Crystal	Symmetry	Theory	Result
barium tetratitanate	Pmmn	HSE06+D3	unit-cell volume 338.0 Å³; number of atoms in the cell 28
YbCo2	Fd-3m	SevenNet-0 (machine-learned potential)	unit-cell volume 359.7 Å³; number of formula units Z 8